Crystal; Symmetry; Case; Functional; Remark; Result
Co2Pd6Cu; Fmmm; -; r2SCAN; -; "elastic stiffness C11 223 GPa; elastic stiffness C12 156 GPa; elastic stiffness C13 149 GPa; elastic stiffness C22 201 GPa; elastic stiffness C23 156 GPa; elastic stiffness C33 225 GPa"
SrMgF4; Cmc2_1; substitutional samarium impurity at the strontium site, growth conditions most conducive to defect formation; r²SCAN with HSE06 band edges; further charges may be stable; defect formation energy ΔH_D,q (q = +1, E_F = E_V) -6.73 eV
VRh4Zn2In; P4/mmm; -; r2SCAN; -; "Im ε_inter at ħω = 0.5 eV 39; Im ε_inter at ħω = 0.75 eV 29; Im ε_inter at ħω = 1 eV 27; Im ε_inter at ħω = 1.25 eV 27; Im ε_inter at ħω = 1.5 eV 27; Im ε_inter at ħω = 2 eV 34"
BaMo6Te8; R-3; -; r²SCAN+rVV10; -; density of states at the Fermi level 0.42 per eV per atom
Ca2InAlS5; Cmc2_1; -; r2SCAN; -; "n (E ∥ a) 2.371; n (E ∥ b) 2.345; n_c 2.324"
Be4ThN4; I4/m; -; r2SCAN; -; ΔE_f -1.25 eV atom⁻¹
In2Ga4P5Sb; Cm; neutral missing indium atom (next to 4 P), calculated in a cell of 36 atoms; r²SCAN0; -; largest on-site spin moment 0.374 μ_B
Ga2S3; -; Zn substituting for Ga (6-fold site) in a sheet, 1 in 16; r2SCAN; -; substitution energy E_sub 1.31 eV